Calculated properties

Formula, Symmetry, Case, Method, Volume [Å³/atom]
trigonal Ba5Ir2O9, P321, -, r2SCAN, 16.6
orthorhombic K2VAs2, Ibam, -, r²SCAN+rVV10, 29.4
monoclinic Y17MnGa5HfO36, Cm, -, r2SCAN, 13.1
rhombohedral CaHgAsCl, R-3m, -, PET-OMAD-S+D3(BJ) (machine-learned potential), 23.0
monoclinic ZrSnS4, Cm, -, PET-OMat-S+D3(BJ) (machine-learned potential), 22.4
Co4RuBe20Al4Si, R3m, -, r2SCAN, 8.8
tetragonal LaGd(PO4)2, I-4m2, -, r2SCAN, 13.1
cubic NbFeCoSi, F-43m, -, vdW-DF-cx, 12.4
Cs2SrV2O7, C2/c, -, r2SCAN, 19.3
hexagonal PdAgO2, P6_3/mmc, -, MS1, 13.5
Y4AuAl12, Im-3m, -, r2SCAN, 19.1
trigonal AlSiTe3, P-31m, -, r²SCAN+rVV10+SOC, 29.2
orthorhombic BaZnSbTe4, Pccm, -, r2SCAN, 38.7
hexagonal AlB2N3, P6_3mc, -1.5% biaxial strain in the (0001) plane, PET-OMat-S (machine-learned potential), 7.3
orthorhombic NaLi2AgI4, Ama2, -, r2SCAN, 36.1
tetragonal Rb3AlF6, I4/mmm, -, PBEsol, 18.1